{"compound": "SrNi₂Sn₂", "space_group": "C2/m", "method": "r2SCAN", "magnitude of C_Q(Ni) [MHz]": 6.79, "highest Ni NQR frequency [MHz]": 3.68, "Sn-site V_zz [×10²¹ V/m²]": 18.2, "asymmetry parameter of the electric field gradient at Sn": 0.04}
{"compound": "BaMg₂As₂", "space_group": "Fddd", "method": "r2SCAN+rVV10", "magnitude of C_Q(Mg) [MHz]": 2.68, "highest Mg NQR frequency [MHz]": 0.750, "As-site V_zz [×10²¹ V/m²]": -2.36, "asymmetry parameter of the electric field gradient at As": 0.50, "magnitude of C_Q(As) [MHz]": 17.8, "highest As NQR frequency [MHz]": 9.24}
{"compound": "AlVO3", "space_group": "Pnma", "method": "r2SCAN+U", "magnitude of C_Q(V) [MHz]": 5.95, "highest V NQR frequency [MHz]": 1.17}
{"compound": "LiMnBO3", "space_group": "P-6", "method": "r2SCAN+U", "magnitude of C_Q(Mn) [MHz]": 17.1, "highest Mn NQR frequency [MHz]": 4.78}
{"compound": "ZnInP", "space_group": "R3̄m", "method": "r2SCAN", "magnitude of C_Q(In) [MHz]": 45.0, "highest In NQR frequency [MHz]": 7.50, "P-site V_zz [×10²¹ V/m²]": 1.83, "asymmetry parameter of the electric field gradient at P": 0.00}
{"compound": "Li₂SrNpCl₈", "space_group": "P2/m", "method": "r2SCAN+U", "magnitude of C_Q(Sr) [MHz]": 43.0, "highest Sr NQR frequency [MHz]": 6.63}
{"compound": "Mg₂Au₃Zn₂", "space_group": "Cmmm", "method": "r2SCAN", "magnitude of C_Q(Zn) [MHz]": 8.28, "highest Zn NQR frequency [MHz]": 2.43}
{"compound": "Sc₂Co₅InB₂", "space_group": "P4/mbm", "method": "r2SCAN", "magnitude of C_Q(In) [MHz]": 138, "highest In NQR frequency [MHz]": 22.9, "B-site V_zz [×10²¹ V/m²]": 0.32, "asymmetry parameter of the electric field gradient at B": 0.61, "magnitude of C_Q(B) [MHz]": 0.313, "highest B NQR frequency [MHz]": 0.166}